Computed values

Calculations on BaLaAg4 in Pmmm with r²SCAN yield an interband ε2 at 0.5 eV of 48, an interband ε2 at 0.75 eV of 38, an interband ε2 at 1 eV of 30, an interband ε2 at 1.25 eV of 22, an interband ε2 at 1.5 eV of 17 and an interband ε2 at 2 eV of 11.

With r²SCAN, we obtain for CaLa5Pt6 in Immm an interband ε2 at 0.5 eV of 62, an interband ε2 at 0.75 eV of 19, an interband ε2 at 1 eV of 8.6, an interband ε2 at 1.25 eV of 5.2, an interband ε2 at 1.5 eV of 6.8 and an interband ε2 at 2 eV of 18.

With r²SCAN, we obtain for Ca3RhIn3Sn2 in P-62m an interband ε2 at 0.5 eV of 21, an interband ε2 at 0.75 eV of 13, an interband ε2 at 1 eV of 24, an interband ε2 at 1.25 eV of 28, an interband ε2 at 1.5 eV of 24 and an interband ε2 at 2 eV of 20.

Calculations on BaCa2LaIn4 in R-3m with r²SCAN yield an interband ε2 at 0.5 eV of 54, an interband ε2 at 0.75 eV of 31, an interband ε2 at 1 eV of 18, an interband ε2 at 1.25 eV of 19, an interband ε2 at 1.5 eV of 22 and an interband ε2 at 2 eV of 20.

Calculations on Pd4Al3Si in R3 with r²SCAN yield an interband ε2 at 0.5 eV of 13, an interband ε2 at 0.75 eV of 8.5, an interband ε2 at 1 eV of 17, an interband ε2 at 1.25 eV of 27, an interband ε2 at 1.5 eV of 24 and an interband ε2 at 2 eV of 21.

With r2SCAN+rVV10, we obtain for La2YScO in P4/mmm an interband ε2 at 3 eV of 9.1 and an interband ε2 at 5 eV of 5.8.

Calculations on CoPt2Zn in Pmmm with r²SCAN yield an interband ε2 at 0.5 eV of 27, an interband ε2 at 0.75 eV of 26, an interband ε2 at 1 eV of 23, an interband ε2 at 1.25 eV of 23, an interband ε2 at 1.5 eV of 24 and an interband ε2 at 2 eV of 21.

Calculations on Pd4AuSe in C2/c with r²SCAN yield an interband ε2 at 0.5 eV of 83, an interband ε2 at 0.75 eV of 56, an interband ε2 at 1 eV of 41, an interband ε2 at 1.25 eV of 33, an interband ε2 at 1.5 eV of 27 and an interband ε2 at 2 eV of 19.

With r²SCAN, we obtain for TiTaMn4 in F-43m an interband ε2 at 0.5 eV of 79, an interband ε2 at 0.75 eV of 58, an interband ε2 at 1 eV of 47, an interband ε2 at 1.25 eV of 41, an interband ε2 at 1.5 eV of 38 and an interband ε2 at 2 eV of 31.

With r²SCAN, we obtain for YPdZn4 in F-43m an interband ε2 at 0.5 eV of 48, an interband ε2 at 0.75 eV of 15, an interband ε2 at 1 eV of 20, an interband ε2 at 1.25 eV of 28, an interband ε2 at 1.5 eV of 30 and an interband ε2 at 2 eV of 40.

With r²SCAN, we obtain for Sc2AgAl in Fm-3m an interband ε2 at 3 eV of 9.5 and an interband ε2 at 5 eV of 6.2.

Calculations on Ca2Pt4Sn3Sb in P-4m2 with r²SCAN yield an interband ε2 at 3 eV of 6.1 and an interband ε2 at 5 eV of 7.7.

With r²SCAN, we obtain for Mg2In6Sn in C2/m an interband ε2 at 0.5 eV of 195, an interband ε2 at 0.75 eV of 129, an interband ε2 at 1 eV of 76, an interband ε2 at 1.25 eV of 50, an interband ε2 at 1.5 eV of 35 and an interband ε2 at 2 eV of 19.

With r²SCAN, we obtain for SrMgAu in P-62m an interband ε2 at 3 eV of 4.2 and an interband ε2 at 5 eV of 5.1.

Calculations on Sc6SbAs2Te3 in C2/m with r²SCAN yield an interband ε2 at 3 eV of 9.1 and an interband ε2 at 5 eV of 8.8.

With r²SCAN, we obtain for CuZnGa3 in P-1 an interband ε2 at 3 eV of 22 and an interband ε2 at 5 eV of 6.8.

With r²SCAN, we obtain for Ca5Au3 in I4/mcm an interband ε2 at 0.5 eV of 68, an interband ε2 at 0.75 eV of 43, an interband ε2 at 1 eV of 36, an interband ε2 at 1.25 eV of 31, an interband ε2 at 1.5 eV of 19 and an interband ε2 at 2 eV of 10.

With r²SCAN, we obtain for Ti5Ga2As in Amm2 an interband ε2 at 3 eV of 12 and an interband ε2 at 5 eV of 9.0.

Calculations on Ca3Hf2TiAs6 in C2/m with r²SCAN yield an interband ε2 at 0.5 eV of 2.3, an interband ε2 at 0.75 eV of 5.9, an interband ε2 at 1 eV of 16, an interband ε2 at 1.25 eV of 20, an interband ε2 at 1.5 eV of 17 and an interband ε2 at 2 eV of 11.

With r²SCAN, we obtain for Hf2ZrSn in P4/mmm an interband ε2 at 3 eV of 15 and an interband ε2 at 5 eV of 9.4.

With r²SCAN, we obtain for Y2RuIr3Si4 in P-4m2 an interband ε2 at 3 eV of 11 and an interband ε2 at 5 eV of 8.3.

With r2SCAN+rVV10, we obtain for RbHgTe in Imm2 an interband ε2 at 3 eV of 5.9 and an interband ε2 at 5 eV of 7.5.

Calculations on Ga2SnBi in P21/m with r2SCAN+rVV10 yield an interband ε2 at 0.5 eV of 202, an interband ε2 at 0.75 eV of 119, an interband ε2 at 1 eV of 72, an interband ε2 at 1.25 eV of 44, an interband ε2 at 1.5 eV of 27 and an interband ε2 at 2 eV of 14.

With r²SCAN, we obtain for Tb2Ir3Ge5 in Ibam an interband ε2 at 3 eV of 14 and an interband ε2 at 5 eV of 11.

With r²SCAN, we obtain for BaAg2InGa in Imm2 an interband ε2 at 0.5 eV of 22, an interband ε2 at 0.75 eV of 31, an interband ε2 at 1 eV of 31, an interband ε2 at 1.25 eV of 27, an interband ε2 at 1.5 eV of 27 and an interband ε2 at 2 eV of 18.

With r²SCAN, we obtain for CaIrZn3 in Cmcm an interband ε2 at 3 eV of 10 and an interband ε2 at 5 eV of 5.0.

Calculations on SrCaIrGa in R3m with r2SCAN+rVV10 yield an interband ε2 at 3 eV of 5.7 and an interband ε2 at 5 eV of 3.1.

Calculations on Co2C (dicobalt carbide) in Pnnm with r²SCAN yield an interband ε2 at 0.5 eV of 52, an interband ε2 at 0.75 eV of 48, an interband ε2 at 1 eV of 35, an interband ε2 at 1.25 eV of 30, an interband ε2 at 1.5 eV of 27 and an interband ε2 at 2 eV of 18.

With r²SCAN, we obtain for Ca2Ir4GaGe3 in P-4m2 an interband ε2 at 3 eV of 10 and an interband ε2 at 5 eV of 5.9.

With r²SCAN, we obtain for Ba2Pt4InSn in P-3m1 an interband ε2 at 0.5 eV of 68, an interband ε2 at 0.75 eV of 26, an interband ε2 at 1 eV of 11, an interband ε2 at 1.25 eV of 10, an interband ε2 at 1.5 eV of 11 and an interband ε2 at 2 eV of 7.0.

Calculations on La3Ir2Pd2Sn4 in Immm with r²SCAN yield an interband ε2 at 0.5 eV of 39, an interband ε2 at 0.75 eV of 44, an interband ε2 at 1 eV of 29, an interband ε2 at 1.25 eV of 18, an interband ε2 at 1.5 eV of 17 and an interband ε2 at 2 eV of 15.

Calculations on MgPd7Si2 in I4/mmm with r²SCAN yield an interband ε2 at 3 eV of 10 and an interband ε2 at 5 eV of 5.5.